Compound  Symmetry  Method  Energy of formation [eV/atom]
TiNbPt10  C2/m  SevenNet-l3i5 (machine-learned potential)  -0.6
rhombohedral Ga4 N7 Y3  No. 160  HSE06 hybrid DFT  -0.7
triclinic Ag1 Cu2 Mn1 Se4  No. 1  MACE-MPA-0 (machine-learned potential)  -0.2
cubic Al1 B1 Be1  No. 216  AM05  0.0